DFT results

Task: estimate the PBEsol+DMFT result for the (100) surface of CaNi4Sb2 [I4/mcm] (7.6 Å film).
Answer: coefficient of the T-linear term in the electronic heat capacity 24.864 mJ/(mol K²)

Task: estimate the PBEsol+DMFT result for tetragonal Ca₂Ni₄AgP₃ [P4̄m2, no. 115].
Answer: coefficient of the T-linear term in the electronic heat capacity 17.76 mJ/(mol K²)

Q: What does PBEsol+DMFT give for cubic Fe₃As [Pm3̄m, no. 221]?
A: The coefficient of the T-linear term in the electronic heat capacity is 177.08 mJ/(mol K²).

Task: estimate the PBEsol+DMFT result for orthorhombic Cr₂MoCo₅ [Cmmm, no. 65].
Answer: coefficient of the T-linear term in the electronic heat capacity 37.520 mJ/(mol K²)

Q: What does PBEsol+DMFT give for orthorhombic V₅Si [Cmmm, no. 65]?
A: The coefficient of the T-linear term in the electronic heat capacity is 17.724 mJ/(mol K²).

Q: What does PBEsol+DMFT give for the (001) surface of Zr2MoSi6 [C222] (13.4 Å film)?
A: The coefficient of the T-linear term in the electronic heat capacity is 7.092 mJ/(mol K²).

Q: What does PBEsol+DMFT give for orthorhombic Ni₅Sn [Cmmm, no. 65]?
A: The coefficient of the T-linear term in the electronic heat capacity is 31.056 mJ/(mol K²).

Q: What does PBEsol+DMFT give for orthorhombic RuIrGeSi [Cmmm, no. 65]?
A: The coefficient of the T-linear term in the electronic heat capacity is 4.280 mJ/(mol K²).

Task: estimate the PBEsol+DMFT result for orthorhombic TaMoCo₃Al₃ [Pmm2, no. 25].
Answer: coefficient of the T-linear term in the electronic heat capacity 47.456 mJ/(mol K²)

Q: What does PBEsol+DMFT give for orthorhombic PdAgCuS₄ [Imma, no. 74]?
A: The coefficient of the T-linear term in the electronic heat capacity is 5.817 mJ/(mol K²).

Task: estimate the PBEsol+DMFT result for TiZrW2Si2 [I4mm].
Answer: coefficient of the T-linear term in the electronic heat capacity 7.254 mJ/(mol K²)

Q: What does PBEsol+DMFT give for the (110) surface of tetragonal CoPt₄Ni [P4/mmm, no. 123] (thickness t = 3.8 Å)?
A: The coefficient of the T-linear term in the electronic heat capacity is 96.78 mJ/(mol K²).

Q: What does PBEsol+DMFT give for the (110) surface of tetragonal Nb₄Mn₅Al [P4/mmm, no. 123] (thickness t = 4.3 Å)?
A: The coefficient of the T-linear term in the electronic heat capacity is 117.0 mJ/(mol K²).

Q: What does PBEsol+DMFT give for orthorhombic TiGaSi [Cmcm, no. 63] (P = 12 GPa)?
A: The coefficient of the T-linear term in the electronic heat capacity is 3.885 mJ/(mol K²).

Q: What does PBEsol+DMFT give for orthorhombic Hf₃TiN₄ [Pmmm, no. 47]?
A: The coefficient of the T-linear term in the electronic heat capacity is 7.456 mJ/(mol K²).

Q: What does PBEsol+DMFT give for tetragonal Mg₂YNi₂ [I4/mmm, no. 139]?
A: The coefficient of the T-linear term in the electronic heat capacity is 8.685 mJ/(mol K²).